Simulation summary

PBE+U gives BiMn₂Br (No. 156) a volume of the unit cell (Z = 1) of 110.2 Å³ and a volume per atom of 27.55 Å³.

optB88-vdW gives BN (Fmm2) a volume of the unit cell of 71.12 Å³, a number of formula units Z of 4 and a volume per atom of 8.890 Å³.

r2SCAN gives RuLaSbO₆ (No. 149) a volume of the unit cell (Z = 1) of 124.7 Å³.

HSE06 gives dihafnium nitride (No. 164) a volume of the unit cell (Z = 1) of 46.71 Å³ and a volume per atom of 15.57 Å³.

r2SCAN predicts that Pt₃PbO₆ (No. 65) has a volume of the unit cell (Z = 2) of 250.2 Å³.

r2SCAN predicts that CrKPO₄ (No. 31) has a volume of the unit cell of 211.8 Å³, a number of atoms in the cell of 14 and a volume per atom of 15.13 Å³.

PET-OMAD-S (machine-learned potential) gives SnGa₂Cu₃ (No. 38) a volume of the unit cell of 181.8 Å³, a number of atoms in the cell of 12 and a volume per atom of 15.15 Å³.

CHGNet 0.3.0 (machine-learned potential) gives SnLi₂O₂ (No. 164) a volume of the unit cell (5 atoms) of 57.67 Å³ and a volume per atom of 11.53 Å³.